First-principles data

| Compound | Symmetry | Theory | Real part of the dielectric function at 633 nm | Imaginary dielectric function ε_2(633 nm) |
|---|---|---|---|---|
| Ba4AgTe3 | Pmmm, no. 47 | r2SCAN+rVV10 | 6.3 | 0.62 |